DFT results

Within r2SCAN with HSE06 band edges, cobalt substituting for magnesium in orthorhombic Mg2 O1 Se1 (Pmmn) (site at 0.25 0.25 0.17, multiplicity 2, Wyckoff letter a) is found to have a ZPL for capture of a valence-band hole (initial charge state -1) of 2.13 eV, a lattice relaxation energy for hole capture by the -1 charge state of 0.46 eV, a mean energy of the phonons coupled to hole capture by a centre of charge -1 of 43 meV, a lower bound on the Huang–Rhys factor S for hole capture in charge state -1 of 10.6, a classical barrier for nonradiative hole capture in charge state -1 of 1.53 eV and a PL peak position for radiative hole capture by the -1 charge state of 1.67 eV.

Within r2SCAN with HSE06 band edges, lithium substituting for cadmium in rhombohedral Cd1 Ga1 P1 S1 (R3m) (remark: further charges may be stable) is found to have a zero-phonon line for electron capture in charge state 0 of 1.74 eV, a reorganisation energy λ for electron capture by a centre of charge 0 of 0.60 eV, a mean phonon energy E_ph for capture of an electron by the 0 charge state of 27 meV, a lower-bound estimate of the Huang–Rhys parameter S for electron trapping in charge state 0 of 21.8, a classical energy barrier to non-radiative electron capture by the defect in charge state 0 of 0.55 eV and a luminescence band maximum for radiative capture of an electron by the defect with charge 0 of 1.15 eV.

Within r2SCAN+rVV10 with HSE06 band edges, tantalum substituting for indium in zinc-blende InP (F-43m) is found to have a zero-phonon line for electron capture in charge state +2 of 0.85 eV, a reorganisation energy λ for electron capture by a centre of charge +2 of 0.13 eV, a mean phonon energy E_ph for capture of an electron by the +2 charge state of 27 meV, a lower-bound estimate of the Huang–Rhys parameter S for electron trapping in charge state +2 of 5.0, a classical energy barrier to non-radiative electron capture by the defect in charge state +2 of 0.95 eV and a luminescence band maximum for radiative capture of an electron by the defect with charge +2 of 0.71 eV.

Within DD-RSH-CAM, cobalt substituting for molybdenum in molybdenite (MoS2) (P63/mmc) is found to have a ZPL for capture of a valence-band hole (initial charge state -2) of 0.95 eV, a lattice relaxation energy for hole capture by the -2 charge state of 0.03 eV, a PL peak position for radiative hole capture by the -2 charge state of 0.92 eV and a luminescence band width at room temperature for capture of a hole by the defect with charge -2 of 0.10 eV.

O vacancy in pyrochlore Sc2Si2O7 (Fd-3m) (site 48f at 0.43 0.12 0.12) was studied in r2SCAN with HSE06 band edges (remark: further charges may be stable), where its ZPL for capture of a valence-band hole (initial charge state +1) equals 4.07 eV, its lattice relaxation energy for hole capture by the +1 charge state equals 1.53 eV, its mean energy of the phonons coupled to hole capture by a centre of charge +1 equals 77 meV, its lower bound on the Huang–Rhys factor S for hole capture in charge state +1 equals 19.9, its classical barrier for nonradiative hole capture in charge state +1 equals 1.06 eV and its PL peak position for radiative hole capture by the +1 charge state equals 2.54 eV.

Nitrogen substituting for oxygen in cubic magnesium zirconium oxide Mg6ZrO8 (Fm-3m) (8c site (0.25, 0.25, 0.25)) was studied in r2SCAN with HSE06 band edges (remark: The perfect crystal gains by a distortion that a defect or a carrier set off in another calculation, so it is probably unstable at 0 K, and these numbers are for the undistorted form), where its zero-phonon line for electron capture in charge state 0 equals 3.99 eV, its reorganisation energy λ for electron capture by a centre of charge 0 equals 1.41 eV, its mean phonon energy E_ph for capture of an electron by the 0 charge state equals 65 meV, its lower-bound estimate of the Huang–Rhys parameter S for electron trapping in charge state 0 equals 21.6 and its luminescence band maximum for radiative capture of an electron by the defect with charge 0 equals 2.58 eV.

Within r2SCAN+rVV10 with HSE06 band edges, a vacancy on the sulfur sublattice in monoclinic Mg3 S1 Se2 (Cc) is found to have a ZPL for capture of a valence-band hole (initial charge state 0) of 1.95 eV and a mean energy of the phonons coupled to hole capture by a centre of charge 0 of 27 meV.

Within DD-RSH-CAM, aluminum at an interstitial site in 2H-WSe2 (remark: further charges may be stable) is found to have a zero-phonon line for electron capture in charge state +2 of 1.18 eV, a reorganisation energy λ for electron capture by a centre of charge +2 of 0.05 eV, a luminescence band maximum for radiative capture of an electron by the defect with charge +2 of 1.13 eV and an emission linewidth at room temperature for electron capture by the +2 charge state of 0.11 eV.